monoclinic Ag2S3Si (P21/c, no. 14), n-type conduction / r2SCAN + spin-orbit coupling / largest ratio of power factor to scattering time at 300 K 2.1 ×10¹⁰ W/(m K² s) / largest ratio of power factor to scattering time at 900 K 13 ×10¹⁰ W/(m K² s)
Ag2S (P212121), electrons / r2SCAN + spin-orbit coupling (remark: The undoped crystal's own electrons and holes change the coefficient by 10 μV/K or more up to 10¹⁹ per cm³ at 300 K, up to 10¹⁹ at 600 K and up to 10²⁰ at 900 K, and the second set's often at heavier doping and lower temperature too. Those values hang on the overlap, and on giving electrons and holes the same relaxation time. r2SCAN can close a real gap. HSE06 gives these bands a gap of 0.11 eV) / largest ratio of power factor to scattering time at 300 K 2.5 ×10¹⁰ W/(m K² s) / largest ratio of power factor to scattering time at 600 K 5.4 ×10¹⁰ W/(m K² s) / largest ratio of power factor to scattering time at 900 K 8.5 ×10¹⁰ W/(m K² s)